Computed values

TiPd9In2 (#123) / r2SCAN / Bader volume averaged over Ti sites: 9.6 Å³ / Bader volume averaged over Pd sites: 16.5 Å³ / Bader volume averaged over In sites: 14.7 Å³
BaMgGa2Sn2 (P-3m1) / r2SCAN / Bader volume averaged over Ba sites: 29.9 Å³ / Bader volume averaged over Mg sites: 8.2 Å³ / Bader volume averaged over Ga sites: 25.3 Å³ / Bader volume averaged over Sn sites: 35.9 Å³
V6CoIr (#200) / r2SCAN / Bader volume averaged over V sites: 10.8 Å³ / Bader volume averaged over Co sites: 16.4 Å³ / Bader volume averaged over Ir sites: 22.2 Å³
Y8GeSi3Te4 (#166) / r2SCAN+rVV10 / Bader volume averaged over Y sites: 16.5 Å³ / Bader volume averaged over Ge sites: 35.5 Å³ / Bader volume averaged over Si sites: 35.5 Å³ / Bader volume averaged over Te sites: 40.6 Å³
Mg2TaRh5B2 (#127) / r2SCAN / Bader volume averaged over Mg sites: 5.4 Å³ / Bader volume averaged over Ta sites: 13.0 Å³ / Bader volume averaged over Rh sites: 18.7 Å³ / Bader volume averaged over B sites: 7.8 Å³
ordered ScBr0.5Cl1.5 (#12) / r2SCAN+rVV10 / Bader volume averaged over Sc sites: 11.7 Å³ / Bader volume averaged over Br sites: 32.4 Å³ / Bader volume averaged over Cl sites: 28.7 Å³
IrSbXeF12 (#9) / r2SCAN+rVV10 / Bader volume averaged over Ir sites: 10.9 Å³ / Bader volume averaged over Sb sites: 8.3 Å³ / Bader volume averaged over Xe sites: 32.1 Å³ / Bader volume averaged over F sites: 14.7 Å³
La2Co2Sn (#15) / r2SCAN / Bader volume averaged over La sites: 23.4 Å³ / Bader volume averaged over Co sites: 19.3 Å³ / Bader volume averaged over Sn sites: 29.7 Å³
SrNi2Cu (#160) / r2SCAN / Bader volume averaged over Sr sites: 20.4 Å³ / Bader volume averaged over Ni sites: 18.1 Å³ / Bader volume averaged over Cu sites: 17.4 Å³
Ca2(HF)2(AsF6)(HF2)2F (#95) / r2SCAN / Bader volume averaged over Ca sites: 11.4 Å³ / Bader volume averaged over As sites: 4.9 Å³ / Bader volume averaged over H sites: 0.9 Å³ / Bader volume averaged over F sites: 14.6 Å³
Cs2MnGaS4 (#70) / r2SCAN+rVV10 / Bader volume averaged over Cs sites: 38.9 Å³ / Bader volume averaged over Mn sites: 12.4 Å³ / Bader volume averaged over Ga sites: 12.6 Å³ / Bader volume averaged over S sites: 34.9 Å³
Cs3Zr2I9 (#194) / r2SCAN+rVV10 / Bader volume averaged over Cs sites: 40.5 Å³ / Bader volume averaged over Zr sites: 15.5 Å³ / Bader volume averaged over I sites: 48.8 Å³